Simulation summary

Compound & Space group & Method & Result \\
\hline
K2In2Al3F13 & #2 & r²SCAN+rVV10 & cell volume 566.4 Å³; number of atoms in the cell 40 \\
Ba2La3Ti3NbO15 & P3c1 & r²SCAN & unit-cell volume 636.0 Å³; number of formula units Z 2; volume per atom 13.25 Å³ \\
HfNb4Mo & #38 & HSE & volume of the unit cell 217.0 Å³; number of formula units Z 2; volume per atom 18.09 Å³ \\
zinc-blende SiGe & - & r²SCAN & cell volume (8 atoms) 171.6 Å³; volume per atom 21.45 Å³ \\
CoAu5 & #123 & MACE-MPA-0 (machine-learned potential) & unit cell volume (6 atoms) 101.9 Å³; volume per atom 16.99 Å³ \\
InSbO3 & P21 & r²SCAN+rVV10 & unit cell volume (30 atoms) 450.9 Å³; volume per atom 15.03 Å³ \\
AgCuHgZnBr6 & #5 & r²SCAN+rVV10 & unit cell volume 570.0 Å³; number of formula units Z 2 \\
Bi3Ga5O12 & #1 & r²SCAN & volume of the unit cell (60 atoms) 787.8 Å³ \\
HfSi4C3Ge2 & #8 & HSE12 & cell volume V 292.0 Å³; number of atoms in the cell 20 \\
HfSn & #198 & WC & volume of the unit cell (8 atoms) 177.4 Å³ \\
Hg2Zn & P63/mmc & r²SCAN+rVV10 & unit cell volume 125.4 Å³; number of formula units Z 2; volume per atom 20.90 Å³ \\
Ti2Ta3Hg2C4 & #164 & r²SCAN & volume of the unit cell 146.8 Å³; number of formula units Z 1 \\
ZnSnBr6 & #148 & DFT-LDA & cell volume (hexagonal axes) 619.9 Å³; number of atoms in the cell 24 \\
HfSiO4 & #187 & r²SCAN & conventional cell volume (12 atoms) 275.0 Å³ \\
BAsO3Se & #12 & r²SCAN+rVV10 & conventional cell volume (Z = 4) 381.1 Å³ \\
TiAl8 & #139 & r²SCAN & volume of the unit cell (Z = 2) 287.1 Å³ \\
Y2ZnGa & #71 & GGA-PBEsol & unit-cell volume 174.9 Å³; number of atoms in the cell 8; volume per atom 21.86 Å³ \\
WZ GaAs & - & GFN1-xTB (tight binding) & unit cell volume (4 atoms) 96.28 Å³; volume per atom 24.07 Å³ \\
Sm2Ni3Si5 & #72 & r²SCAN & unit cell volume (Z = 4) 612.0 Å³ \\
Pb2BiTaO6 & #123 & GGA-PBE & unit cell volume 157.2 Å³; number of formula units Z 1; volume per atom 15.72 Å³ \\
Zn4As2IBr & #82 & r²SCAN+D3(BJ) & cell volume 409.5 Å³; number of atoms in the cell 16; volume per atom 25.60 Å³ \\
Ba3LaTa4Ir4 & I4mm & GGA-PBEsol & unit cell volume (Z = 2) 599.8 Å³ \\
Y2FeAu & #123 & GGA-PBEsol & cell volume (4 atoms) 81.08 Å³ \\
Ba2ZnAl7 & #115 & HSE & unit cell volume 232.9 Å³; number of atoms in the cell 10 \\